Calculated properties

At the r²SCAN level, TaPt (Cmcm) shows a cell volume of 132.7 Å³ and a number of formula units Z of 4.